First-principles data

A random alloy of Ni0.5Co0.5TiO3 in R-3 was studied in r2SCAN+U, where its mean sizes of spin moments in atomic spheres (Co) equals 2.58 μB, its mean sizes of spin moments in atomic spheres (Ni) equals 1.69 μB and its mean sizes of spin moments in atomic spheres (O) equals 0.05 μB.
A random solid solution of Sc$_{2.5}$Mn$_{2.5}$Ge$_3$ in P6$_3$/mcm, No. 193 was studied in r2SCAN, where its mean sizes of spin moments in atomic spheres (Sc) equals 0.08 μB, its mean sizes of spin moments in atomic spheres (Mn) equals 3.84 μB and its mean sizes of spin moments in atomic spheres (Ge) equals 0.07 μB.
A random solid solution of GdTi$_x$Sc$_{1-x}$O$_3$ (x = 0.375) in Pnma, No. 62 was studied in r2SCAN+U, where its mean sizes of spin moments in atomic spheres (Gd) equals 6.84 μB and its mean sizes of spin moments in atomic spheres (Ti) equals 0.66 μB.
A random solid solution of (V$_x$Fe$_{1-x}$)$_2$O$_3$ (x = 0.625) in R$\bar{3}$c, No. 167 was studied in r2SCAN+U, where its mean sizes of spin moments in atomic spheres (V) equals 1.43 μB, its mean sizes of spin moments in atomic spheres (Fe) equals 3.86 μB and its mean sizes of spin moments in atomic spheres (O) equals 0.09 μB.